crystal, space group, case, functional, result
La6Ru2Ir, C2/m, 193Ir Mössbauer spectrum, DFT-r2SCAN, isomer shift against Ir metal (Ir) 2.81 mm/s
Nb6Ru5Ir, "Cm, monoclinic", Mössbauer hyperfine parameters of 193Ir, DFT-r2SCAN, isomer shift against Ir metal (Ir) 1.40 mm/s
Sc2IrPdAl4, Amm2, 193Ir Mössbauer spectrum, DFT-r2SCAN, isomer shift against Ir metal (Ir) 1.10 mm/s
YIr3B4, "P63/m, hexagonal", Mössbauer hyperfine parameters of 193Ir, DFT-r2SCAN, isomer shift against Ir metal (Ir) 0.17 mm/s
TaNi2Ir, Amm2, 193Ir Mössbauer spectrum, DFT-r2SCAN, isomer shift against Ir metal (Ir) 1.29 mm/s
ZnIrTeO6, "P-31c, trigonal", Mössbauer hyperfine parameters of 193Ir, DFT-r2SCAN, isomer shift against Ir metal (Ir) -0.89 mm/s
HfZrIrCu, "F-43m, cubic", Mössbauer hyperfine parameters of 193Ir, DFT-r2SCAN, isomer shift against Ir metal (Ir) 2.07 mm/s; quadrupole splitting (Ir) 0.00 mm/s
Cs2IrOCl5, Cmcm, 193Ir Mössbauer spectrum, r2SCAN+rVV10, isomer shift against Ir metal (Ir) -0.46 mm/s